{"formula": "Ru2CoV", "sg": "P4/mmm, tetragonal", "xc": "DFT (r2SCAN)", "modulus of rigidity [GPa]": 130, "Young's modulus of elasticity [GPa]": 335, "Poisson's coefficient ν": 0.29, "ρ [g/cm3]": 10.2, "bulk modulus [GPa]": 262, "A^U": 1.0}
{"formula": "Pd4YCa", "sg": "F-43m, cubic", "xc": "DFT (r2SCAN)", "modulus of rigidity [GPa]": 41.0, "Young's modulus of elasticity [GPa]": 110, "Poisson's coefficient ν": 0.34, "ρ [g/cm3]": 8.21, "bulk modulus [GPa]": 118, "A^U": 0.41}
{"formula": "Ga2Sc6O", "sg": "Fm-3m, cubic", "xc": "DFT (r2SCAN)", "modulus of rigidity [GPa]": 43, "Young's modulus of elasticity [GPa]": 111}
{"formula": "MgZr2N3", "sg": "Pnma", "xc": "DFT (r2SCAN)", "modulus of rigidity [GPa]": 168, "Young's modulus of elasticity [GPa]": 404, "Poisson's coefficient ν": 0.21, "ρ [g/cm3]": 5.95, "bulk modulus [GPa]": 230, "A^U": 0.00}
{"formula": "TaW", "sg": "Imma", "xc": "DFT (r2SCAN)", "modulus of rigidity [GPa]": 91.6, "Young's modulus of elasticity [GPa]": 245, "Poisson's coefficient ν": 0.34, "ρ [g/cm3]": 18, "bulk modulus [GPa]": 255, "A^U": 0.07}
{"formula": "InMg2CuSe4", "sg": "I-42m, tetragonal", "xc": "r²SCAN+rVV10", "modulus of rigidity [GPa]": 19, "Young's modulus of elasticity [GPa]": 51}
{"formula": "WMoRhIr", "sg": "Pmmm", "xc": "DFT (r2SCAN)", "modulus of rigidity [GPa]": 181, "Young's modulus of elasticity [GPa]": 458, "Poisson's coefficient ν": 0.27, "ρ [g/cm3]": 16.3, "bulk modulus [GPa]": 325, "A^U": 0.80}
{"formula": "Mg2BaP2", "sg": "I4/mmm, tetragonal", "xc": "DFT (r2SCAN)", "modulus of rigidity [GPa]": 25.5, "Young's modulus of elasticity [GPa]": 65.1, "Poisson's coefficient ν": 0.28, "ρ [g/cm3]": 3.41, "bulk modulus [GPa]": 47.9, "A^U": 1.9}
{"formula": "AlZn2", "sg": "I4/mmm, tetragonal", "xc": "DFT (r2SCAN)", "modulus of rigidity [GPa]": 22.9, "Young's modulus of elasticity [GPa]": 63.3, "Poisson's coefficient ν": 0.38, "ρ [g/cm3]": 5.81, "bulk modulus [GPa]": 88.6, "A^U": 4.4}
{"formula": "Rb2CrCl5·H2O", "sg": "Pnma", "xc": "r²SCAN+U", "modulus of rigidity [GPa]": 7, "Young's modulus of elasticity [GPa]": 18}
{"formula": "PdMg5Y", "sg": "Cmcm, orthorhombic", "xc": "DFT (r2SCAN)", "modulus of rigidity [GPa]": 23, "Young's modulus of elasticity [GPa]": 61}
{"formula": "Fe5ZnO8", "sg": "I-4m2, tetragonal", "xc": "r²SCAN+U", "modulus of rigidity [GPa]": 68.7, "Young's modulus of elasticity [GPa]": 183, "Poisson's coefficient ν": 0.33, "ρ [g/cm3]": 5.16, "bulk modulus [GPa]": 181, "A^U": 0.66}
{"formula": "Sc11ZrO16", "sg": "I4/mmm", "xc": "DFT (r2SCAN)", "modulus of rigidity [GPa]": 121, "Young's modulus of elasticity [GPa]": 301}
{"formula": "IrCo2", "sg": "Cmcm, orthorhombic", "xc": "DFT (r2SCAN)", "modulus of rigidity [GPa]": 98.7, "Young's modulus of elasticity [GPa]": 261, "Poisson's coefficient ν": 0.32, "ρ [g/cm3]": 14.1, "bulk modulus [GPa]": 242, "A^U": 0.38}
{"formula": "CaGeN2", "sg": "Pna21, orthorhombic", "xc": "DFT (r2SCAN)", "modulus of rigidity [GPa]": 54.0, "Young's modulus of elasticity [GPa]": 139, "Poisson's coefficient ν": 0.28, "ρ [g/cm3]": 4.31, "bulk modulus [GPa]": 78.7, "A^U": 3.9}
{"formula": "Ga3AuHf2", "sg": "Cm, monoclinic", "xc": "DFT (r2SCAN)", "modulus of rigidity [GPa]": 50.1, "Young's modulus of elasticity [GPa]": 134, "Poisson's coefficient ν": 0.33, "ρ [g/cm3]": 12.1, "bulk modulus [GPa]": 132, "A^U": 2.2}
{"formula": "Nb5Se2S2", "sg": "C2/m, monoclinic", "xc": "DFT (r2SCAN)", "modulus of rigidity [GPa]": 64, "Young's modulus of elasticity [GPa]": 166}
{"formula": "PdIrLaGe2", "sg": "P4/nmm, tetragonal", "xc": "DFT (r2SCAN)", "modulus of rigidity [GPa]": 35.1, "Young's modulus of elasticity [GPa]": 97.1, "Poisson's coefficient ν": 0.38, "ρ [g/cm3]": 10.1, "bulk modulus [GPa]": 137, "A^U": 1.4}
{"formula": "W3Ta", "sg": "Fm-3m, cubic", "xc": "DFT (r2SCAN)", "modulus of rigidity [GPa]": 125, "Young's modulus of elasticity [GPa]": 329}
{"formula": "Ni2Y5Sb", "sg": "I4/mcm, tetragonal", "xc": "DFT (r2SCAN)", "modulus of rigidity [GPa]": 25, "Young's modulus of elasticity [GPa]": 66}
{"formula": "In2ZnCa2", "sg": "C2/m, monoclinic", "xc": "DFT (r2SCAN)", "modulus of rigidity [GPa]": 24.3, "Young's modulus of elasticity [GPa]": 61.3, "Poisson's coefficient ν": 0.26, "ρ [g/cm3]": 4.67, "bulk modulus [GPa]": 42.6, "A^U": 0.23}
{"formula": "Pb2Lu11Y11O36", "sg": "Pm", "xc": "DFT (r2SCAN)", "modulus of rigidity [GPa]": 62, "Young's modulus of elasticity [GPa]": 162}
{"formula": "GaNiDy3Se7", "sg": "P63, hexagonal", "xc": "DFT (r2SCAN)", "modulus of rigidity [GPa]": 31, "Young's modulus of elasticity [GPa]": 79}
{"formula": "Pd3Mg2As", "sg": "R-3m, rhombohedral", "xc": "DFT (r2SCAN)", "modulus of rigidity [GPa]": 40.2, "Young's modulus of elasticity [GPa]": 109, "Poisson's coefficient ν": 0.35, "ρ [g/cm3]": 7.36, "bulk modulus [GPa]": 119, "A^U": 0.37}